Computed values

## AgTiS2 (R-3m, rhombohedral)
r2SCAN meta-GGA results
avg. Bader charge (Ag): 0.31 e
avg. Bader charge (Ti): 1.75 e
avg. Bader charge (S): -1.03 e

## Ti3NbSb (P-1, triclinic)
r2SCAN meta-GGA results
avg. Bader charge (Ti): 0.66 e
avg. Bader charge (Nb): -0.45 e
avg. Bader charge (Sb): -1.54 e

## TaRuS4 (Amm2, orthorhombic)
r2SCAN+rVV10 results
avg. Bader charge (Ru): 0.59 e
avg. Bader charge (Ta): 1.95 e
avg. Bader charge (S): -0.64 e

## V7Rh6 (R-3m)
r2SCAN meta-GGA results
avg. Bader charge (V): 0.91 e
avg. Bader charge (Rh): -1.06 e

## Ba2Pd2Ga (Fdd2, orthorhombic)
r2SCAN meta-GGA results
avg. Bader charge (Ba): 1.14 e
avg. Bader charge (Pd): -0.99 e
avg. Bader charge (Ga): -0.29 e

## BaNi(SO4)2 (C2/m, monoclinic)
r2SCAN+U results
avg. Bader charge (Ba): 1.73 e
avg. Bader charge (Ni): 1.48 e
avg. Bader charge (S): 4.09 e
avg. Bader charge (O): -1.42 e

## Ca2P2O7·2H2O (P-1, triclinic)
r2SCAN meta-GGA results
avg. Bader charge (Ca): 1.67 e
avg. Bader charge (H): 0.63 e
avg. Bader charge (P): 3.87 e
avg. Bader charge (O): -1.51 e

## Rb2IrBr2F4 (I4/mmm, tetragonal)
r2SCAN meta-GGA results
avg. Bader charge (Rb): 0.90 e
avg. Bader charge (Ir): 1.74 e
avg. Bader charge (Br): -0.44 e
avg. Bader charge (F): -0.66 e